PBEsol+DMFT at 600 K with a fixed double counting predicts that Heusler Fe$_{2}$TiAl has a percentage of magnetic-ion-derived states at the poorer edge of the DMFT gap E$_{g}$, reported as 0 if E$_{g}$ is zero or set by a wide band of 0.00 %.